First-principles data

ZnMnFe₄O₈ (zinc manganese iron oxide) (F4̄3m, #216)
functional: r2SCAN+U
energy gain of the lowest magnetic state found (collinear or noncollinear) over the trial's own order: 0.0 meV per magnetic atom
energy gain of noncollinear order at fixed geometry: 0.0 meV per magnetic atom
E(lowest collinear) − E(noncollinear): 0.0 meV per magnetic atom
E(lowest coplanar or collinear) − E(noncoplanar): 0.0 meV per magnetic atom
stabilization energy of the lowest collinear or noncollinear state relative to the ferromagnet: 113 meV per magnetic atom
μ₀M (noncollinearity allowed): 1.14 T